Simulation summary

Task: estimate the PET-MAD-S 1.6 (machine-learned potential) result for Y2InN3 in Immm.
Answer: volume of the conventional unit cell (12 atoms) 167.9 Å³

Task: estimate the r2SCAN+rVV10 result for trigonal GaB2N2P in P3m1.
Answer: unit cell volume 128.0 Å³, number of atoms in the cell 12 and volume per atom 10.67 Å³

Task: estimate the DFT-HSE06 result for tetragonal In2AlAs3 in I4/mmm.
Answer: unit-cell volume (Z = 2) 255.8 Å³

Task: estimate the DFT-r2SCAN result for hexagonal Ba3MgIr2O9 in P63/mmc.
Answer: cell volume 411.0 Å³ and number of atoms in the cell 30

Task: estimate the SevenNet-l3i5 (machine-learned potential) result for In2TaAsO8 in Cmmm.
Answer: unit-cell volume (24 atoms) 291.2 Å³

Task: estimate the DFT-r2SCAN result for In4P3As in Pm.
Answer: unit cell volume 211.1 Å³ and number of atoms in the cell 8

Task: estimate the r2SCAN+rVV10 result for monoclinic Cs3NpPu2Se6 in C2/m.
Answer: volume of the unit cell 812.6 Å³ and number of formula units Z 2

Q: What does SCAN+rVV10 give for tetragonal Cs2Na2Mg4AsP3 in I4mm?
A: The unit cell volume is 651.1 Å³ and the number of formula units Z is 2.